Simulation summary

Y4SiTe2Se in P2/m by r2SCAN+rVV10 → shortest Y–Si bond length 2.81 angstrom, shortest Y–Se bond length 2.90 angstrom, shortest Y–Te bond length 3.08 angstrom